When W<sub>5</sub>AuBi (space group P4mm, no. 99) is calculated with DFT-r2SCAN, the density is 16.91 g/cm³, the energy above competing phases is 47 meV/atom and the states at Fermi level is 0.40 per eV per atom.

When CsRb<sub>3</sub>Ba<sub>4</sub>Fe<sub>2</sub>Nb<sub>6</sub>O<sub>24</sub> (space group R3m, no. 160) is calculated with r2SCAN+U, the density is 6.07 g/cm³ and the energy above competing phases is 59 meV/atom.

We ran DFT-r2SCAN on LuIn<sub>2</sub>Ga<sub>2</sub>N<sub>5</sub> (space group Imm2, no. 44) and found that its density is 7.287 g/cm³, its mean distance to the nearest neighbour is 2.056 Å, its lattice constant a is 3.402 Å, its lattice constant b is 3.409 Å, its lattice constant c is 24.13 Å and its mean distance from the Lu site to its 4 nearest neighbours is 2.164 Å.

When LuMnGa (space group Pnma, no. 62) is calculated with DFT-r2SCAN, the density is 8.60 g/cm³, the energy above competing phases is 17 meV/atom, the cohesive energy is 3.94 eV/atom and the states at Fermi level is 0.34 per eV per atom.

When Ca<sub>8</sub>Pt<sub>7</sub>TiF<sub>48</sub> (space group R-3, no. 148) is calculated with r2SCAN0, the density is 4.59 g/cm³ and the energy above competing phases is 0 meV/atom.

When L12 Ni<sub>3</sub>In is calculated with DFT-r2SCAN, the density is 9.55 g/cm³, the energy above competing phases is 71 meV/atom, the cohesive energy is 4.13 eV/atom and the states at Fermi level is 0.67 per eV per atom.

When TaMnCo<sub>4</sub> (space group F-43m, no. 216) is calculated with DFT-r2SCAN, the density is 10.62 g/cm³, the energy above competing phases is 39 meV/atom, the cohesive energy is 5.14 eV/atom and the states at Fermi level is 0.85 per eV per atom.

When CaLaCo (space group P-3m1, no. 164) is calculated with DFT-r2SCAN, the density is 4.08 g/cm³.

When Si<sub>0.89</sub>La<sub>0.11</sub>O<sub>1.391</sub>N<sub>0.37</sub> glass is calculated with r2SCAN+rVV10 (remark: a learned potential made the glass), the density is 2.98 g/cm³.

We ran r2SCAN+rVV10 on Al<sub>0.67</sub>Si<sub>0.21</sub>Ca<sub>0.12</sub>O<sub>1.048</sub>N<sub>0.331</sub> glass (remark: a learned potential made the glass) and found that its density is 3.002 g/cm³, its Young's modulus is 142.314 GPa, its mean coordination of the cations is 4.536, its mean bond length is 1.905 Å and its formation energy is -2.694 eV/atom.

We ran rev-vdW-DF2 on Sb4Te2S (space group R-3m) and found that its density is 6.08 g/cm³, its energy above competing phases is 11 meV/atom and its states at Fermi level is 0.02 per eV per atom.

We ran DFT-r2SCAN on HfSnO<sub>3</sub> (space group R-3, no. 148) and found that its density is 6.36 g/cm³, its energy above competing phases is 119 meV/atom and its cohesive energy is 6.35 eV/atom.

We ran r2SCAN+rVV10 on 50La<sub>2</sub>O<sub>3</sub>-38.7Al<sub>2</sub>O<sub>3</sub>-11.3ZrO<sub>2</sub> glass (mol%) (remark: a learned potential made the glass) and found that its density is 5.21 g/cm³.

We ran DFT-r2SCAN on Co4Si3 (space group Pnma) and found that its density is 7.27 g/cm³, its energy above competing phases is 41 meV/atom, its cohesive energy is 5.07 eV/atom and its states at Fermi level is 0.27 per eV per atom.

We ran r2SCAN+rVV10 on CrFe<sub>3</sub>As<sub>3</sub> (space group C2/m, no. 12) and found that its density is 7.15 g/cm³, its energy above competing phases is 70 meV/atom, its cohesive energy is 4.08 eV/atom and its states at Fermi level is 0.44 per eV per atom.

We ran DFT-r2SCAN on Mg10Ga2TiV2O20 (space group P1) (no spin) and found that its density is 3.79 g/cm³ and its cohesive energy is 5.42 eV/atom.

When MnP-type FeAs is calculated with DFT-r2SCAN, the density is 7.76 g/cm³, the energy above competing phases is -2 meV/atom, the cohesive energy is 3.87 eV/atom and the states at Fermi level is 0.08 per eV per atom. Measurements on it find a density of 7.83 g/cm³.

We ran DFT-r2SCAN on Mn<sub>5</sub>Ga<sub>2</sub>Al (space group I4/mmm, no. 139) and found that its density is 6.52 g/cm³, its energy above competing phases is 29 meV/atom, its cohesive energy is 3.38 eV/atom and its states at Fermi level is 0.49 per eV per atom.

When AuLaO<sub>2</sub> (space group R-3m, no. 166) is calculated with DFT-r2SCAN, the density is 7.889 g/cm³, the mean distance to the nearest neighbour is 2.114 Å, the lattice constant a is 3.875 Å, the lattice constant c is 17.86 Å and the mean distance from the La site to its 6 nearest neighbours is 2.439 Å.

When Sm<sub>2</sub>ZrCo<sub>2</sub>Si<sub>3</sub> (space group Cmcm, no. 63) is calculated with DFT-PBEsol, the density is 7.06 g/cm³, the energy above competing phases is 102 meV/atom and the states at Fermi level is 1.01 per eV per atom.

When ZrMnAu<sub>4</sub> (space group C2/m, no. 12) is calculated with DFT-r2SCAN, the density is 14.43 g/cm³, the mean distance to the nearest neighbour is 2.843 Å, the lattice constant a is 9.365 Å, the lattice constant b is 3.554 Å, the lattice constant c is 6.932 Å and the β of the conventional cell is 111.3 °.

When Pd<sub>2</sub>InF<sub>7</sub> (space group P-1, no. 2) is calculated with DFT-r2SCAN, the density is 5.46 g/cm³, the energy above competing phases is 44 meV/atom and the cohesive energy is 3.60 eV/atom.

When Mg<sub>4</sub>ZnO<sub>5</sub> (space group C2/m, no. 12) is calculated with DFT-r2SCAN, the density is 4.30 g/cm³, the energy above competing phases is 18 meV/atom and the cohesive energy is 4.94 eV/atom.

When TaO(AsO<sub>4</sub>) (space group Pnma, no. 62) is calculated with DFT-r2SCAN, the density is 5.05 g/cm³, the energy above competing phases is 9 meV/atom and the cohesive energy is 5.79 eV/atom.